First-principles data

r2SCAN+U+rVV10 gives trigonal Cl₆MnRbSb (P312, trigonal) a magnetization M of 0.00 μ_B/atom.

LDA predicts that rhombohedral CrCu₂SbTe₄ (R3̄m, rhombohedral) (2 + 2 superlattice) (remark: doubtful: it includes the strain energy of another functional's geometry) has a ΔEf of 0.40 eV atom⁻¹.

r2SCAN+rVV10 shifted to the HSE06 gap gives orthorhombic AgCsH₂I₄ (I222, orthorhombic) a long-wavelength refractive index of 1.99, an optical permittivity ε_opt of 3.96, a refractive index n (λ = 589 nm) of 2.07, a birefringence in the long-wavelength limit of 0.280, a birefringence Δn at 589 nm of 0.331 and an Abbe number (νd) of 18.

r²SCAN predicts that orthorhombic lanthanum tin silicide La₅Sn₂Si (Pbam, orthorhombic) has a site-resolved magnetic moment (Sn) of -0.05 μ_B and a site-resolved magnetic moment (Si) of -0.07 μ_B.

r²SCAN predicts that Ti3Nb3Ge4 (Amm2) has a shear modulus μ of 95.5 GPa, a modulus of elasticity of 240 GPa, a ν of 0.26, a density of 7.26 g/cc, a bulk modulus under hydrostatic loading of 163 GPa and an elastic anisotropy (universal index) of 0.12.

r²SCAN predicts that triclinic intermetallic Cu₆AuAl₂ (P1̄, triclinic) has a volume-specific absorption cross-section σ_abs/V of a small sphere in H₂O (400–700 nm) of 24 μm²/μm³ and a volume-specific absorption cross-section σ_abs/V of a small sphere in H₂O (700–1350 nm) of 1.4 μm²/μm³.

r2SCAN+U predicts that monoclinic F₆Ge₂Mn (C2/c, monoclinic) has a fluorine 2p occupation number per atom of 5.6 and an occupied F 2p band centre relative to the VBM of -4.34 eV.

r2SCAN+rVV10 with HSE06 band edges predicts that P63/mmc AlTi4N3(0001) on P4/nmm ThOTe(001), fit 2 (remark: this method failed a lab check: a barrier's change between two metals on one substrate) has an n-SBH of -0.247 eV and a p-SBH of 0.789 eV.

r²SCAN predicts that monoclinic zirconium titanium palladium phosphide ZrTi₂Pd₄P₄ (Pm, monoclinic) has an intensity reflection coefficient at 450 nm of 49 %, an intensity reflection coefficient at 550 nm of 50 %, an intensity reflection coefficient at 633 nm of 52 % and an intensity reflection coefficient at 650 nm of 53 %.

r2SCAN+rVV10 predicts that Cs4BeBiAs (P21/m) (temperature: 300) has a highest principal lattice thermal conductivity (LTC) at room temperature from an r2SCAN phonon BTE calculation of 0.46 W/m·K, an average lattice thermal conductivity κL at room temperature without isotope scattering (Boltzmann transport equation, r2SCAN) of 0.45 W/m·K, a four-phonon contribution to the total scattering rate of heat-carrying phonons at room temperature (BTE, r2SCAN) of 14.7 %, a thermal-conductivity-weighted median phonon mean free path at room temperature from r2SCAN BTE calculations of 17.8 nm, a lattice thermal conductivity along the a axis at room temperature from the Boltzmann transport equation with r2SCAN of 0.44 W/m·K and a κL along b at room temperature (r2SCAN, phonon BTE) of 0.45 W/m·K.

r²SCAN predicts that tetragonal intermetallic Sc₂PdIn₈ (P4/mmm, tetragonal) has a volume-specific absorption cross-section σ_abs/V of a small sphere in H₂O (400–700 nm) of 12 μm²/μm³ and a volume-specific absorption cross-section σ_abs/V of a small sphere in H₂O (700–1350 nm) of 3.8 μm²/μm³.

r2SCAN+U gives trigonal aluminum molybdenum fluoride Al₂MoF₉ (P3̄m1, trigonal) an aluminum 3p occupation number per atom of 0.5, an occupied Al 3p band centre relative to the VBM of -6.22 eV, a molybdenum 4d occupation number per atom of 3.8, an occupied Mo 4d band centre relative to the VBM of -2.42 eV, a fluorine 2p occupation number per atom of 5.7 and an occupied F 2p band centre relative to the VBM of -4.68 eV.

the study of adsorption in HSE06 (starting from r2SCAN+rVV10's structures) predicts that the monoclinic K₂S₅SbV (011) surface (P2₁/m, monoclinic) (slab: large) has an E_ads(H) from HSE06 of -0.12 eV.

r²SCAN gives orthorhombic intermetallic Sr₃Pd₂Zn₉ (Immm, orthorhombic) an unscreened Drude plasma energy of 4.42 eV, a minimum unscreened ħω_p over polarizations of 3.70 eV, a lowest plasmon excitation energy of 11.27 eV, a localised surface plasmon Q factor (−ε1/ε2) for 633 nm light of 0.96, a solar energy absorption of an opaque layer of 29 % and a fraction of daylight transmitted by a 10-nm-thick film of 34 %.

r2SCAN+U+rVV10 gives Fe2Cr2O9 (C2/m) a bulk modulus B0 of 63 GPa.

r2SCAN+U predicts that orthorhombic sodium vanadium oxide NaV₂O₄ (Pmmn, orthorhombic) has a bulk modulus B0 of 86 GPa.

HSE06 with spin–orbit coupling predicts that p-type carriers in monoclinic barium gallium niobium oxide BaGaNbO₅ (C2/c, monoclinic) has a peak τ-scaled power factor σS²/τ at room temperature of 12 ×10¹⁰ W/(m K² s), a peak τ-scaled power factor σS²/τ at 600 K of 19 ×10¹⁰ W/(m K² s) and a peak τ-scaled power factor σS²/τ at 900 K of 23 ×10¹⁰ W/(m K² s).

r2SCAN shifted to the HSE06 gap predicts that tetragonal calcium lanthanum aluminum oxide CaLaAlO₄ (I4mm, tetragonal) has a no(589 nm) of 1.95 and a refractive index n in the crystallographic c direction at λ = 589 nm of 1.98.

r²SCAN predicts that Ba2PtAu6Zn (C2/m) has a magnitude of e²qQ/h at the Zn site of 21.5 MHz and a maximum zinc nuclear quadrupole resonance (NQR) frequency of 6.41 MHz.

r²SCAN predicts that monoclinic lutetium oxyhydroxide (P2₁/m, monoclinic) has a hydrogen 1s occupation number per atom of 0.3 and an occupied H 1s band centre relative to the VBM of -6.24 eV.

PET-OMat-S (machine-learned potential) predicts that tetragonal intermetallic YScAu₂Cd₂ (P4mm, tetragonal) (2 + 2 superlattice) has a ΔEf of -0.53 eV atom⁻¹.

LDA predicts that rhombohedral scandium cadmium bismuth oxide ScCd₂BiO₆ (R3, rhombohedral) (remark: doubtful: it includes the strain energy of another functional's geometry) has a ΔEf of -1.94 eV atom⁻¹.

PBEsol gives VCu8 (I4/mmm) (remark: not the ground state) an electronic DOS in a window of about ±0.2 eV centered on the Fermi energy of 0.757 states/eV per atom, a near-EF spin polarization of 31.82 %, a polycrystalline shear modulus in the Voigt-Reuss-Hill approximation of 47.58 GPa, an E_Hill of 130.0 GPa, an elastic tensor component C11 of 256.0 GPa and an elastic tensor component C12 of 78.71 GPa.

HSE06 with spin–orbit coupling gives n-type carriers in tetragonal magnesium gallium aluminum selenide MgGaAlSe₄ (I4̄, tetragonal) a Seebeck coefficient at 600 K and a carrier concentration of 1e+18 cm⁻³ of -401 μV K⁻¹, a Seebeck coefficient at 600 K and a carrier concentration of 1e+19 cm⁻³ of -212 μV K⁻¹ and a Seebeck coefficient at 600 K and a carrier concentration of 1e+20 cm⁻³ of -87 μV K⁻¹.